DFT results

formula, symmetry, theory, result
Li₂SbNbS₆, "R3̄, No. 148", SevenNet-l3i5 (machine-learned potential), conventional cell volume (hexagonal axes) 604.3 Å³; number of atoms in the cell 30
Ba₂BiTaO₆, "P4/mmm, No. 123", SevenNet-0 (machine-learned potential), conventional cell volume (Z = 1) 163.0 Å³; volume per atom 16.30 Å³
Ta₁₀Ga₆C, "P3̄1m, No. 162", r2SCAN, conventional cell volume 268.8 Å³; number of formula units Z 1; volume per atom 15.81 Å³
YSe₂ (yttrium diselenide), "P4/nmm, No. 129", LDA, conventional cell volume 128.7 Å³; number of atoms in the cell 6